First-principles data

Calculations on monoclinic Na2Pb3Cl8 (C2/m) with r2SCAN+rVV10 yield an energy above hull of 86 meV/atom, a cohesive energy of 3.29 eV/atom, a density of 4.15 g/cm³ and a formation energy with spin-orbit coupling of -1.517 eV/atom.

Calculations on tetragonal Mn(VO)2(PO4)2·4H2O (I4/m) with r2SCAN+U yield a quadrupole coupling size (V) of 13.6 MHz, a highest NQR line (V) of 2.91 MHz, a field gradient Vzz (H) of 3.58 ×10²¹ V/m², a field gradient's asymmetry (H) of 0.10, a quadrupole coupling size (H) of 0.247 MHz and a highest NQR line (H) of 0.191 MHz.

Calculations on monoclinic BaLa2BeO5 (P2_1/c) with r2SCAN yield a highest polar longitudinal frequency of 814 cm-1.

With r2SCAN, we obtain for monoclinic calcium metagermanate (C2/c) an isochoric specific heat at 298 K of 0.583 J/(g K).

With r2SCAN+rVV10, we obtain for In2Bi (P63/mmc) a density of 8.58 g/cm³, an energy above competing phases of 48 meV/atom, a cohesive energy of 2.59 eV/atom and a states at Fermi level of 0.42 per eV per atom.

With PBEsol+DMFT, we obtain for Ta7Cr6 (R-3m) a largest lasting moment of a d shell in the paramagnet of 0.206 μB, a largest instantaneous moment of a d shell of 2.003 μB and a mass enhancement of the quasiparticles of 1.170.

Calculations on triclinic C17H13N3O (P-1) with r2SCAN+rVV10 yield a distance to the next valence band of 0.00 eV.

Calculations on orthorhombic AgHf2TeO8 (Cmmm) with r2SCAN shifted to the HSE06 gap yield a refractive index at 589 nm (along a) of 4.40, a refractive index at 589 nm (along b) of 2.12 and a refractive index at 589 nm (along c) of 2.41.

Calculations on InGaS2 (Pmn21) (-1.6% uniaxial strain along [010]) with PBEsol (remark: doubtful: it relaxed to a cell whose proportions differ from the given one's by over 8%; without LO-TO splitting) yield a highest zone-center phonon frequency of 362 cm⁻¹.

Calculations on I4/mmm MoSi2(110) on I-42d ZnSiAs2(110) with r2SCAN+rVV10 yield a shortest distance across of 2.37 Å and an interface dipole of -0.570 eV.

With r2SCAN+rVV10, we obtain for trigonal Mg4ZnO4(OH)2 (P-3m1) a computed layer band gap of 2.84 eV.

With r2SCAN, we obtain for tetragonal LaAsS (I4/mmm) a formation energy of -1.86 eV per atom.

Calculations on grumiplucite (Bi2HgS4) (C2/m) with r2SCAN+rVV10 yield a bulk modulus of 36 GPa.

With r2SCAN, we obtain for trigonal NbWSi2C4 (P3m1) a density of states within about 0.2 eV of the Fermi level of 0.319 states/eV per atom.

With r2SCAN+rVV10, we obtain for rhombohedral NaAgPb2I6 (R3) a formation energy of -0.75 eV per atom.

With HSE06, we obtain for the (100) surface of Zn2SnSiAs4 (I-42m) (5.7 Å film) a surface electron affinity of 4.77 eV.